Simulation summary

* ordered GeI$_{1.5}$Br$_{0.5}$ in R-3m: r²SCAN+rVV10 with independent particles and r²SCAN+rVV10's gap high-frequency dielectric constant ε$_{∞}$ in the independent-particle approximation 7.77, polarization anisotropy of the absorption onset 0.26 eV